Computed values

1. Sr₃Zn₄Si₂ (C2/m), at 3 GPa: DFT (PBEsol) N(E) within ~0.2 eV of EF 0.412 states/eV per atom
2. AgCuTeO₄ (I4̄): DFT (PBEsol) (remark: doubtful: two programs disagree under PBEsol) k (589 nm) 0.790